## Ta2AlC on α-Ga2O3(0001)
r2SCAN with HSE06 band edges results
remark: this method failed its lab check
n-type Schottky barrier height: -0.45 eV
p-type Schottky barrier height: 5.07 eV

## ZnSe(001) with a Mo2B overlayer
r2SCAN with HSE06 band edges results
remark: this method failed its lab check
n-type Schottky barrier height: 1.76 eV
p-type Schottky barrier height: 0.53 eV

## Pnma Ni2Ge(001)/R-3m MgAl2Se4(0001)
r2SCAN+rVV10 with HSE06 band edges results
remark: this method failed a lab check: a barrier's change between two metals on one substrate
n-type Schottky barrier height: 0.457 eV
p-type Schottky barrier height: 1.50 eV

## Rh2Sn on GaP(001)
r2SCAN with HSE06 band edges results
remark: this method failed its lab check
n-type Schottky barrier height: 1.31 eV
p-type Schottky barrier height: 0.93 eV

## Si(111) with a TiSi overlayer, with Pd segregation
r2SCAN with HSE06 band edges results
remark: this method failed its lab check
n-type Schottky barrier height: 0.46 eV
p-type Schottky barrier height: 0.66 eV

## NiAl(110) on Hf-ended SrHfO3(101) (orthorhombic perovskite structure)
r2SCAN+rVV10 with HSE06 band edges results
n-type Schottky barrier height: 2.69 eV

## P6222 NbGe2(10-10) on P-1 HfZrO4(101) [baddeleyite (-101)]
r2SCAN+rVV10 with HSE06 band edges results
remark: this method failed a lab check: a barrier's change between two metals on one substrate
n-type Schottky barrier height: 1.39 eV
p-type Schottky barrier height: 3.98 eV

## P6/mmm TaB2(0001)/P-4m2 AlGaAs2(112) [zincblende (110)]
r2SCAN+rVV10 with HSE06 band edges results
remark: this method failed a lab check: a barrier's change between two metals on one substrate
n-type Schottky barrier height: 0.471 eV
p-type Schottky barrier height: 1.28 eV

## InP(001) with a Nb3Pt overlayer
r2SCAN with HSE06 band edges results
remark: this method failed its lab check
n-type Schottky barrier height: 0.33 eV
p-type Schottky barrier height: 1.00 eV

## Cmcm ZrGe2(010) on Fm-3m LaP(100)
r2SCAN+rVV10 with HSE06 band edges results
remark: this method failed a lab check: a barrier's change between two metals on one substrate
n-type Schottky barrier height: -0.456 eV
p-type Schottky barrier height: 0.530 eV

## AlGaN2(000-1) with a ScGa2 overlayer
r2SCAN with HSE06 band edges results
remark: this method failed its lab check
n-type Schottky barrier height: 1.38 eV
p-type Schottky barrier height: 2.81 eV

## 4H-SiC(000-1) with a Ni2B overlayer
r2SCAN with HSE06 band edges results
remark: this method failed its lab check
n-type Schottky barrier height: 1.34 eV
p-type Schottky barrier height: 1.80 eV

## P-31m Ta2N(11-2-1)/P-3m1 SrMg2N2(10-11)
r2SCAN+rVV10 with HSE06 band edges results
remark: this method failed a lab check: a barrier's change between two metals on one substrate
n-type Schottky barrier height: 0.673 eV
p-type Schottky barrier height: 2.27 eV

## Nb on AlSb(001)
r2SCAN with HSE06 band edges results
remark: this method failed a lab check: a barrier's change between two contacts on one III–V crystal; this method failed a lab check: a barrier's change between two nitrides or other such compounds on Si or Ge
n-type Schottky barrier height: 0.93 eV

## Pm-3m SrTl(110)/Pnma CaSc2O4(001)
r2SCAN+rVV10 with HSE06 band edges results
remark: this method failed a lab check: a barrier's change between two metals on one substrate
n-type Schottky barrier height: 1.11 eV
p-type Schottky barrier height: 4.08 eV

## P6_3/mmc Ta3AlC2(0001)/Pmc2_1 AlGaN2(010) [wurtzite (10-10)]
r2SCAN+rVV10 with HSE06 band edges results
remark: this method failed a lab check: a barrier's change between two metals on one substrate
n-type Schottky barrier height: 1.95 eV
p-type Schottky barrier height: 2.44 eV